First-principles data

crystal  space group  case  method  remark  highest optical phonon frequency at Γ [cm^-1]
Mo1 Nb1 Pd1  No. 129  +2% biaxial strain in the (001) plane  hybrid DFT (HSE06)  without LO-TO splitting  274